Computed values

Task: estimate the PET-OMAD-S (machine-learned potential) result for orthorhombic Cd5MgSe6 [C222].
Answer: cell volume (24 atoms) 667.3 Å³

Q: What does r2SCAN give for orthorhombic Al40O96PSc23 [C222]?
A: The volume of the unit cell is 3181 Å³, the number of formula units Z is 2 and the volume per atom is 9.940 Å³.

Q: What does PET-OMAD-S (machine-learned potential) give for In2AlAs3 [P3m1]?
A: The unit-cell volume (6 atoms) is 158.3 Å³.

Q: What does r2SCAN give for hexagonal Fe3MnTa2 [P6_3/mmc]?
A: The unit cell volume (12 atoms) is 162.1 Å³.

Q: What does r2SCAN+rVV10 give for PdTiS2 [P-1]?
A: The unit cell volume (80 atoms) is 1386 Å³.

Q: What does r2SCAN+D3(BJ)-ATM give for rhombohedral Bi2NaO6Sc [R3]?
A: The unit cell volume (hexagonal axes, 30 atoms) is 417.2 Å³ and the volume per atom is 13.91 Å³.

Q: What does HSE06+D3 give for orthorhombic bismuth trifluoride [Cmcm]?
A: The cell volume is 219.0 Å³ and the number of formula units Z is 4.

Q: What does PBEsol+D3(BJ) give for triclinic C2ClNO [P-1]?
A: The unit cell volume (10 atoms) is 151.5 Å³.

Task: estimate the r2SCAN result for RbK3Cu12Se8 [Pm].
Answer: conventional cell volume (24 atoms) 477.1 Å³

Q: What does PET-OMAD-S (machine-learned potential) give for rhombohedral Al4As4Ga3P3 [R3m]?
A: The unit cell volume (hexagonal axes, 42 atoms) is 911.7 Å³.

Q: What does r2SCAN give for Li3Rh4As [R-3m]?
A: The unit-cell volume (hexagonal axes, 24 atoms) is 299.3 Å³.

Q: What does SevenNet-0 (machine-learned potential) give for orthorhombic GeHfSn2Zr5 [Amm2]?
A: The unit cell volume is 401.4 Å³ and the number of atoms in the cell is 18.